Calculated properties

Compound & Symmetry & Method & Result \\
\hline
Ba$_2$SrTe$_3$ & P$\bar{3}$m1, trigonal & r2SCAN+rVV10 & field gradient Vzz (Ba) -0.74 ×10²¹ V/m²; field gradient's asymmetry (Ba) 0.00; quadrupole coupling size (Ba) 4.25 MHz; highest NQR line (Ba) 2.12 MHz; field gradient Vzz (Sr) 0.69 ×10²¹ V/m²; field gradient's asymmetry (Sr) 0.00 \\
ordered Na$_{1.5}$Li$_{0.5}$RuO$_3$ & C2/m, monoclinic & r2SCAN & field gradient Vzz (Li) 0.061 ×10²¹ V/m²; field gradient's asymmetry (Li) 0.15; quadrupole coupling size (Li) 0.059 MHz; highest NQR line (Li) 0.030 MHz; field gradient Vzz (Ru) 10.0 ×10²¹ V/m²; field gradient's asymmetry (Ru) 0.04 \\
Mn$_4$SnS$_8$ & R$\bar{3}$m, rhombohedral & r2SCAN & field gradient Vzz (Sn) -4.39 ×10²¹ V/m²; field gradient's asymmetry (Sn) 0.00 \\
Pb$_2$Cu$_3$B$_4$O$_{11}$ & P2/c, monoclinic & r2SCAN+U & field gradient Vzz (Pb) -27.1 ×10²¹ V/m²; field gradient's asymmetry (Pb) 0.98 \\
CsRhUSe$_3$ & Cmcm, orthorhombic & r2SCAN+rVV10 & field gradient Vzz (Cs) 8.34 ×10²¹ V/m²; field gradient's asymmetry (Cs) 0.41; quadrupole coupling size (Cs) 0.692 MHz; highest NQR line (Cs) 0.146 MHz; field gradient Vzz (Rh) -10.2 ×10²¹ V/m²; field gradient's asymmetry (Rh) 0.67 \\
AuBi2Sb2 & C2/m & r2SCAN+rVV10 & field gradient Vzz (Bi) 3.98 ×10²¹ V/m²; quadrupole coupling size (Bi) 40.6 MHz; highest NQR line (Bi) 6.76 MHz; field gradient Vzz (Sb) -6.89 ×10²¹ V/m²; field gradient's asymmetry (Sb) 0.18 \\
HfTa$_2$Fe$_3$ & P4/mmm, tetragonal & r2SCAN & field gradient Vzz (Hf) -10.6 ×10²¹ V/m²; field gradient's asymmetry (Hf) 0.00; quadrupole coupling size (Hf) 865 MHz; highest NQR line (Hf) 185 MHz; field gradient Vzz (Ta) 8.00 ×10²¹ V/m²; field gradient's asymmetry (Ta) 0.00 \\
ordered Ba$_{0.8}$Ca$_{0.2}$ZrO$_3$ & Cmmm, orthorhombic & r2SCAN & field gradient Vzz (Ca) -0.67 ×10²¹ V/m²; field gradient's asymmetry (Ca) 0.58; quadrupole coupling size (Ca) 0.662 MHz; highest NQR line (Ca) 0.137 MHz \\
MgCu$_5$In$_2$ & P4/mmm, tetragonal & r2SCAN & field gradient Vzz (Mg) -0.27 ×10²¹ V/m²; field gradient's asymmetry (Mg) 0.00; quadrupole coupling size (Mg) 1.28 MHz; highest NQR line (Mg) 0.384 MHz \\
SrCa2RhIn & P4/mmm & r2SCAN & field gradient Vzz (Rh) -16.8 ×10²¹ V/m²; field gradient's asymmetry (Rh) 0.00 \\
GeB$_2$S$_4$ & Cccm, orthorhombic & r2SCAN & field gradient Vzz (Ge) 2.18 ×10²¹ V/m²; field gradient's asymmetry (Ge) 0.47; quadrupole coupling size (Ge) 10.4 MHz; highest NQR line (Ge) 1.69 MHz; field gradient Vzz (B) -0.057 ×10²¹ V/m²; field gradient's asymmetry (B) 0.83 \\
Sr$_2$Rh$_2$Al & Immm, orthorhombic & r2SCAN & field gradient Vzz (Al) 4.38 ×10²¹ V/m²; field gradient's asymmetry (Al) 0.44; quadrupole coupling size (Al) 15.5 MHz; highest NQR line (Al) 4.50 MHz \\
ZrPt$_4$In & Cmcm, orthorhombic & r2SCAN & field gradient Vzz (Zr) 3.40 ×10²¹ V/m²; field gradient's asymmetry (Zr) 0.97; quadrupole coupling size (Zr) 14.5 MHz; highest NQR line (Zr) 3.84 MHz; field gradient Vzz (In) -17.1 ×10²¹ V/m²; field gradient's asymmetry (In) 0.19 \\
Cs4P2Se9 & C2/c & r2SCAN+rVV10 & field gradient Vzz (P) 3.44 ×10²¹ V/m²; field gradient's asymmetry (P) 0.44 \\
SrRhGe$_3$ & I4mm, tetragonal & r2SCAN & field gradient Vzz (Sr) 1.23 ×10²¹ V/m²; field gradient's asymmetry (Sr) 0.00; quadrupole coupling size (Sr) 9.09 MHz; highest NQR line (Sr) 1.51 MHz; field gradient Vzz (Rh) -1.16 ×10²¹ V/m²; field gradient's asymmetry (Rh) 0.00 \\
Sr2H3Br & P-3m1 & r2SCAN & field gradient Vzz (Sr) 4.39 ×10²¹ V/m²; field gradient's asymmetry (Sr) 0.00; quadrupole coupling size (Sr) 32.4 MHz; highest NQR line (Sr) 5.39 MHz; field gradient Vzz (Br) 2.54 ×10²¹ V/m²; field gradient's asymmetry (Br) 0.00 \\
FeCo$_3$ & I4/mmm, tetragonal & r2SCAN & field gradient Vzz (Fe) -0.06 ×10²¹ V/m²; field gradient's asymmetry (Fe) 0.00 \\
La$_6$IrPt$_2$N & P2$_1$/c, monoclinic & r2SCAN & field gradient Vzz (N) -1.10 ×10²¹ V/m²; field gradient's asymmetry (N) 0.89; quadrupole coupling size (N) 0.544 MHz; highest NQR line (N) 0.529 MHz \\
Cs2NaFeF6 & Fm-3m & r2SCAN+U & field gradient Vzz (Cs) 0.00 ×10²¹ V/m²; field gradient Vzz (Na) 0.00 ×10²¹ V/m²; field gradient Vzz (Fe) 0.00 ×10²¹ V/m²; field gradient Vzz (F) 7.04 ×10²¹ V/m²; field gradient's asymmetry (F) 0.00 \\
Ba$_2$VN$_3$ & Cmcm, orthorhombic & r2SCAN & field gradient Vzz (Ba) 9.79 ×10²¹ V/m²; field gradient's asymmetry (Ba) 0.34; quadrupole coupling size (Ba) 55.8 MHz; highest NQR line (Ba) 28.5 MHz; field gradient Vzz (V) -5.02 ×10²¹ V/m²; field gradient's asymmetry (V) 0.30 \\
Y2HfIr2In3 & Amm2 & r2SCAN & field gradient Vzz (Y) 8.52 ×10²¹ V/m²; field gradient's asymmetry (Y) 0.36 \\
Sc$_2$VRu$_5$Si$_2$ & P4/mbm, tetragonal & r2SCAN & field gradient Vzz (Sc) -2.52 ×10²¹ V/m²; field gradient's asymmetry (Sc) 0.51; quadrupole coupling size (Sc) 13.4 MHz; highest NQR line (Sc) 2.80 MHz; field gradient Vzz (V) -0.29 ×10²¹ V/m²; field gradient's asymmetry (V) 0.00 \\
UTl$_3$ & Pm$\bar{3}$m, cubic & r2SCAN & field gradient Vzz (Tl) 34.8 ×10²¹ V/m²; field gradient's asymmetry (Tl) 0.01 \\
Ba2BiFeO6 & Fm-3m & r2SCAN+U & field gradient Vzz (Ba) -0.21 ×10²¹ V/m²; field gradient's asymmetry (Ba) 0.00; quadrupole coupling size (Ba) 1.20 MHz; highest NQR line (Ba) 0.598 MHz; field gradient Vzz (Fe) 0.068 ×10²¹ V/m²; field gradient's asymmetry (Fe) 0.00 \\